Calculated properties

| crystal | symmetry | system | method | remark | result |
|---|---|---|---|---|---|
| SrBiS2F | P4/nmm | F vacancy | r2SCAN+rVV10 with HSE06 band edges | By its imaginary polar vibration the perfect crystal would distort at 0 K, and these numbers are for the undistorted form | (+1/0) charge transition level above the VBM 1.22 eV; (+1/0) charge transition level below the CBM 0.00 eV |
| β-Si₃N₄ | - | Mg_{Si}-Oᵢ pair | r2SCAN | Mg_Si–O_i(0) can rearrange into a lower defect; Mg_Si–O_i can rearrange into a lower defect | Eb (Mg_{Si}⁰ + Oᵢ⁰ → (Mg_{Si}-Oᵢ)⁰, positive if bound) 1.07 eV |
| RbSnVCl₆ | P312 | - | HSE06 | - | calculated bandgap 1.8 eV |
| U₂N₃ | Ia3̄ | - | r2SCAN | - | mean Bader charge on uranium atoms 2.32 e; mean Bader charge on nitrogen atoms -1.55 e |
| ZrCo₂Pd | P4/mmm | - | r2SCAN + SOC | - | MCA constant 1.56 MJ/m³; MAE 0.28 meV per magnetic atom; μ₀H_a 11 T; magnetic hardness parameter κ 3.81; theoretical maximum energy product 27 kJ/m³; spin part of the magnetisation 0.37 T |
| Na₄AgAu | P4/mcc | - | r2SCAN+rVV10 | - | formation enthalpy -0.1 eV per atom |
| Ca2SnO2S2 | C2/m | electrons | HSE06 + SOC | - | Seebeck coefficient at 600 K and a carrier concentration of 1e+18 cm⁻³ -697 μV K⁻¹; Seebeck coefficient at 600 K and a carrier concentration of 1e+19 cm⁻³ -499 μV K⁻¹; Seebeck coefficient at 600 K and a carrier concentration of 1e+20 cm⁻³ -302 μV K⁻¹; Seebeck coefficient at 600 K and a carrier concentration of 1e+21 cm⁻³ -115 μV K⁻¹ |
| Cu2Cr3SnS8 | R-3m | at 300 K | r2SCAN | - | 3rd-order/2nd-order force ratio in percent for thermal displacements with classical statistics 18; four-phonon share of heat-carrying phonon scattering in per cent 6; Wigner coherence term as a percentage of total κL 1 |
| Ti8CN7 | Fm-3m | - | r2SCAN | - | temperature coefficient of resistivity at 300 K 0.45 % per K; resistivity ρ at T = 77 K 1.4 micro-ohm cm; resistivity of a 8 nm nanowire along the most favorable of the three axes at 300 K 26 micro-ohm cm; current-weighted electron mean free path at 300 K 4.3 nm; Drude momentum relaxation time at 300 K 6.4 fs; carrier thermal conductivity at 300 K according to the Wiedemann–Franz law 35 W/m·K |
| TlFeO₂Br₂ | Pmm2 | - | r2SCAN+U+rVV10 | - | effective mass of electrons in the layer plane 0.53 m0; electron effective mass mn* (density of states) 0.46 m0; electron effective density of states (Nc) at 300 K 7.9e+18 per cm³; separation between the lowest conduction band and the next one of the same spin 0.41 eV; hole effective mass mh* 1.8 m0; in-plane hole effective mass 1.3 m0 |
| Pu₂PCl₂ | R3̄m | - | r2SCAN+rVV10 | - | DOS at the Fermi level (SOC included) 0.67 per eV per atom |
| SnGe | P6₃/mmc | - | PBEsol | - | near-Fermi-level density of states (DOS, window half-width ≈ 0.2 eV) 0.040 states/eV per atom |
| In₄Ga₃P₃As₄ | R3m | - | LDA | doubtful: it includes the strain energy of another functional's geometry | formation enthalpy -0.2 eV per atom |
| Dy₂IrRu₃Si₄ | C222 | - | PBEsol+DMFT | - | largest local d moment surviving at long times in the paramagnet 0.082 μ_B; instantaneous d-shell moment (maximum over sites) 1.419 μ_B; effective mass enhancement 1.056 |
| BaBiPtO₆ | P312 | - | r2SCAN | elastically unstable | crystal density 7.14 g/cm^3 |
| Y3Rh9Sn3Si2 | P-62m | - | r2SCAN | - | ρ × λ (worst axis) 112 ×10⁻¹⁶ Ω m² |
| CsF2 | I4/mmm | +5.4% shear strain between [110] and [001] | r2SCAN | - | softest optical mode frequency at q = 0 (negative if unstable) 118.6 cm⁻¹ |
| TiTeO₃F₂ | P2₁/m | - | r2SCAN+rVV10 | - | formation enthalpy -2.5 eV per atom |
| Rb₃SrMn₂F₉ | P3̄m1 | - | r2SCAN+U | - | largest spin magnetic moment in an atom-centered sphere 4.24 μ_B |
| Ba₂Mg(BO₃)₂ | R3̄m | gap: HSE06, wavelength: 420, thickness: 500 | r2SCAN with independent particles and HSE06's gap, at long wavelengths | - | static refractive index in the independent-particle approximation 1.783; static birefringence Δn (IPA) 0.083 |
| tavorite LiMn(PO₄)F | - | - | r2SCAN+U | - | first-neighbor distance r(P–O) 1.53 Å; first-neighbor distance r(Li–F) 1.88 Å; first-neighbor distance r(Mn–O) 1.88 Å |
| HfTa₃Ga₂N₂ | P3m1 | - | LDA | - | calculated bandgap 0.0 eV |
| RbBiIn₂I₆ | R3 | - | r2SCAN+rVV10 | - | energy above hull (E_hull) 92 meV/atom; cohesive energy (E_coh) 2.43 eV per atom; crystal density 4.62 g/cm^3; ΔEf with SOC -0.655 eV per atom |
| HfO₂ | Pca2₁ | point defect V_{O}, Wyckoff site 4a, x = 0.13, y = 0.43, z = 0.36 | HSE06 | - | ZPL energy for hole capture by the +1 charge state 3.72 eV; Franck–Condon relaxation energy on hole trapping by the +1 charge state 1.21 eV; mean energy of the phonons coupled to hole capture by a centre of charge +1 49 meV; Huang–Rhys factor (lower bound) for hole capture in the +1 charge state 24.6; crossing-point barrier for nonradiative multiphonon hole capture by the center in charge state +1 1.31 eV; emission peak energy for radiative hole capture in charge state +1 2.51 eV |